| Crystal | Space group | Theory | Remark | Result |
|---|---|---|---|---|
| Ca2SnSiO4I2 | P-1 | hybrid DFT (HSE06) | - | calculated bandgap energy 4.20 eV |
| KCaGd4YO5Cl6 | P3 | DFT (r2SCAN) | - | shear modulus 16 GPa; Young's modulus E 41 GPa |
| PbCsSbBr₆ | P312, #149 | r2SCAN+rVV10 | - | hole effective mass in the ab plane 35 m0; mh* along c 5.9 m0 |
| PtCoNiSi6 | Imm2 | MACE-MPA-0 (machine-learned potential) | without LO-TO splitting | top zone-centre optical mode 362 cm^-1 |